Calculated properties

Within r2SCAN, a PtTe/Si(100) stack is found to have a specific interfacial energy of 0.24 J/m2. Within r2SCAN, monoclinic In$_2$Ge$_3$N$_4$ (C2/m) is found to have a cell volume per atom of 15.6 A^3/atom. monoclinic Pt$_3$CaSi$_2$ (C2/m) was studied in r2SCAN, where its cell volume per atom equals 16.8 A^3/atom. orthorhombic strontium orthophosphate (Cmce) was studied in r2SCAN, where its energy above the ground-state hull equals 55 meV atom⁻¹, its atomisation energy per atom equals 5.79 eV per atom and its density ρ equals 3.89 g/cc. When Sr3(PO4)2 (trigonal, R-3m) is measured, the density is 4.53 g/cm³.